Computed values

With r2SCAN+rVV10, we obtain for the 237Np Mössbauer spectrum of Cs2PaNpSe6 (Fm-3m) an isomeric shift of Np referred to NpAl$_2$ of -3 mm/s.

With HSE06 + SOC, we obtain for holes in LiBaSb (P63/mmc) a peak τ-scaled power factor σS²/τ at 300 K of 4.0 ×10¹⁰ W/(m K² s), a peak τ-scaled power factor σS²/τ at 600 K of 11 ×10¹⁰ W/(m K² s) and a peak τ-scaled power factor σS²/τ at 900 K of 18 ×10¹⁰ W/(m K² s).

With r2SCAN, we obtain for the calcium tin telluride Ca$_4$SnTe$_5$ (C2/m) a K$_0$ of 41 GPa.

Calculations on K3Tl3MgBr8 (R-3m) with r2SCAN+rVV10 yield an electric field gradient V$_{zz}$ at Mg of -0.014 ×10²¹ V/m², an EFG asymmetry parameter η at the Mg site of 0.00, a Mg quadrupolar coupling magnitude of 0.065 MHz and a Mg NQR frequency ν$_{NQR}$ (highest line) of 0.020 MHz.

With r2SCAN, we obtain for the hafnium tantalum boride HfTa$_3$B$_4$ (Pmm2) (remark: metallic, and in good metals electrons carry most of the heat) a B/G of 1.28, a longitudinal sound velocity of 6.36 km/s, a transverse sound velocity of 3.93 km/s, an average sound velocity of 4.34 km/s, a Debye temperature T$_D$ of 570 K and a κ$_{ph}$,min of 1.5 W/m-K.

With r2SCAN, we obtain for a random alloy of AgCuCdSiS4 (Pmn21) a formation enthalpy of -0.60 eV/atom.

Calculations on KCuPdSe5 (P21/m) with HSE06 yield a calculated min. direct gap of 1.89 eV and a calculated E$_g$^SOC of 1.79 eV.

Calculations on In$_6$NP$_3$As$_2$ (Pm) with MS0 (remark: doubtful: it includes the strain energy of another functional's geometry) yield a formation enthalpy of -0.12 eV/atom.